Simulation summary

| Compound | Space group | Case | Functional | Result |
|---|---|---|---|---|
| Ni₂Al | I4/mmm | - | PBEsol+DMFT | electronic heat capacity coefficient γ 6.258 mJ/(mol K²) |
| Mg₂Ni₄AsP₃ | Amm2 | - | PBEsol+DMFT | electronic heat capacity coefficient γ 11.23 mJ/(mol K²) |
| Ca₂MgFe(CO₃)₄ | P1̄ | - | r²SCAN+U | isochoric heat capacity (50 K) 46 J/(mol K); isochoric heat capacity (100 K) 140 J/(mol K); isochoric heat capacity (200 K) 250 J/(mol K); isochoric heat capacity (298 K) 312 J/(mol K); isochoric heat capacity (600 K) 412 J/(mol K); isochoric heat capacity (1000 K) 460 J/(mol K) |
| SrCaCo4P4 | P4/mmm | double counting: fixed, bands: pbesol, kelvin: 600 | PBEsol+DMFT at 600 K with a fixed double counting | magnetic ions' share of the states at the poorer edge of the gap by DMFT, taken as 0 if there is no gap or a wide band sets it 0.00 %; electronic heat capacity coefficient by DMFT 48 mJ/(mol K²) |